Calculated properties

Compound  Method  Remark  Work function of the parted electrode [eV]  Unrelaxed work of separation [J/m²]
crystalline HfTi/a-ZrO2 interface, interfacial oxygen 4.5 nm⁻²  r2SCAN  a learned potential made the glass  3.795  4.122
LaTi on amorphous ZrO2  r2SCAN  a learned potential made the glass  2.80  3.94
crystalline AlCu/a-HfO2 interface  r2SCAN  a learned potential made the glass  4.316  1.873
largely disordered calcium/a-HfO2 interface, interfacial oxygen 2 nm⁻²  r2SCAN  a learned potential made the glass  3.049  3.313